Computed values

formula	space group	method	Curie–Weiss θ [K]
Hf$_{2}$Cr$_{3}$Ir	P6$_{3}$/mmc	r2SCAN	-1220
RbMnFeCl$_{5}$	C2/c	r²SCAN+U+rVV10	-112
V$_{2}$SiO$_{4}$	Pnma	r²SCAN+U	-357
Sc$_{3}$Ga$_{2}$	I4/mcm	r2SCAN	-9.8
V$_{7}$Ni	I4/mmm	r2SCAN	6.6
ZnMnPa$_{2}$O$_{8}$	C2	r2SCAN	-7.5
Y$_{4}$MnSe$_{7}$	Cm	r²SCAN+rVV10	-25
TlGd(SeO$_{4}$)$_{2}$	P$\bar{3}$m1	r2SCAN	-0.64